Computed values

According to DFT (r2SCAN), alpha-gallium germanium telluride (temperature: 600, doping: 20) has a calculated band gap with SOC (negative for band overlap) of 0.48 eV.
At the r2SCAN's bands with HSE06's correction to the gap (with spin-orbit coupling) level, NaCuSe (P4/nmm) (temperature: 300, doping: 20) shows a calculated band gap with SOC (negative for band overlap) of 1.15 eV.
According to r2SCAN's bands with HSE06's correction to the gap (with spin-orbit coupling), Cs2PdBi2 (Cmcm) (temperature: 300, doping: 20) has a calculated band gap with SOC (negative for band overlap) of 0.93 eV.
According to r2SCAN's bands with HSE06's correction to the gap (with spin-orbit coupling), NaGeAs (R3m) (temperature: 900, doping: 20) has a calculated band gap with SOC (negative for band overlap) of 0.75 eV.
At the r2SCAN's bands with HSE06's correction to the gap (with spin-orbit coupling) level, LuHI2 (R3m) (temperature: 300, doping: 19) shows a calculated band gap with SOC (negative for band overlap) of 3.57 eV.